Computed values

LaZnGa in No. 129 / GGA-PBEsol / softest optical mode frequency at q = 0 (negative if unstable) 83.61 cm^-1 / e-ph resistivity at 300 K (I ∥ ab) 35.09 micro-ohm cm / ρph(300 K) along c 141.6 micro-ohm cm / dimensionless electron–phonon coupling λel-ph 0.507 / mean free path le of conduction electrons at 300 K 6.041 nm
LaTa3O9 in No. 62, V_O, site 8d at 0.03 0.03 0.16 / r²SCAN with HSE06 band edges / charge-state transition level (+2/0) referenced to the VBM 3.62 eV / charge-state transition level (+2/0) under the CBM 0.68 eV
Mg2MoO4 in No. 91, at 300 K / r²SCAN+U / 100 × F_cubic/F_harmonic at classical thermal displacements 16 / percentage contribution of four-phonon processes to the scattering of heat-carrying phonons 2 / 100 × κC/(κP + κC) 4
Ca4Rh2CuZn in No. 187 / r²SCAN+rVV10 / formation energy per atom -0.27 eV atom⁻¹
Sr3Ga3N5 in No. 2, (10-1) surface plane, outermost layer Sr, subsurface Ga, from the bulk band edges / r²SCAN / E_vac − E_VBM 2.72 eV
BaCa2Ag6 in No. 191 / r²SCAN / average QTAIM charge of Ba 1.22 e / average QTAIM charge of Ca 1.43 e / average QTAIM charge of Ag -0.68 e
InAlS3 in No. 169 / HSE / calculated Eg (direct) 3.53 eV / calculated band gap in the presence of spin-orbit coupling 3.43 eV
CCl2F3I in No. 64, +2.4% uniaxial strain along [001] / r²SCAN+D3(BJ) / first-shell F bond distance (max.) 1.317 angstrom / strain averaged over the two transverse directions -0.601 %
RaZr(AsO4)2 in No. 12 / r²SCAN / average volume per atom 16.6 Å3/atom
Ag2HgGeTe2S2 in No. 42, mobile holes (h⁺) / r²SCAN with spin–orbit coupling (remark: The undoped crystal's own electrons and holes change the coefficient by 10 μV/K or more up to 10¹⁹ per cm³ at 300 K, up to 10²⁰ at 600 K and up to 10²⁰ at 900 K, and the second set's often at heavier doping and lower temperature too. Those values, of which some even have their sign reversed, hang on the overlap, and on giving electrons and holes the same relaxation time. r2SCAN can close a real gap. HSE06 gives these bands a gap of 0.43 eV) / S (300 K, doping 1e+18 cm⁻³) -13 μV/K / S (300 K, doping 1e+19 cm⁻³) 131 μV/K / S (300 K, doping 1e+20 cm⁻³) 162 μV/K / S (300 K, doping 1e+21 cm⁻³) 57 μV/K
CaAg2InF8 in No. 10 / r²SCAN / net magnetization 0.08 μB/atom
NaNbN2 in No. 155 / r²SCAN / average volume per atom 18.6 Å3/atom